| crystal | space group | experimental value | theory | result |
|---|---|---|---|---|
| C16H20FeN14S2 | P-1 | - | r²SCAN+rVV10 | energy above the convex hull 214 meV/atom; energy of cohesion 4.71 eV atom⁻¹; calculated density 1.70 g/cm^3 |
| Ba3CrN4 | Pbca | - | DFT (r2SCAN) | energy above the convex hull 0.0 meV/atom; energy of cohesion 4.63 eV atom⁻¹; calculated density 5.43 g/cm^3 |
| Cs₂LiCr(CN)₆ | P2₁/c | - | DFT (r2SCAN) | energy above the convex hull 160 meV/atom; energy of cohesion 5.30 eV atom⁻¹; calculated density 2.61 g/cm^3 |
| monoclinic LiYO₂ | P2₁/c | LiYO2 (phase not stated): density 4.12 g/cm³ | DFT (r2SCAN) | energy above the convex hull 15 meV/atom; energy of cohesion 6.00 eV atom⁻¹; calculated density 4.10 g/cm^3 |
| MgCdPu₂O₈ | Cmmm | - | r²SCAN+U | energy above the convex hull 80 meV/atom; calculated density 7.95 g/cm^3 |
| Rb₂KZnBr₅ | I4/mcm | - | r²SCAN+rVV10 | energy above the convex hull 18 meV/atom; energy of cohesion 2.98 eV atom⁻¹; calculated density 3.75 g/cm^3 |
| Sb4O4(SO4)(OH)2 | Pca21 | density 4.69 g/cm³ (klebelsbergite, calculated from X-ray cell) | DFT (r2SCAN) | energy above the convex hull 0.0 meV/atom; energy of cohesion 4.09 eV atom⁻¹; calculated density 4.59 g/cm^3; formation energy E_f calculated with spin–orbit coupling (SOC) -1.360 eV atom⁻¹ |
| alpha-CoV2O6 | C2/m | - | r²SCAN+U | energy above the convex hull 0.0 meV/atom; calculated density 4.24 g/cm^3 |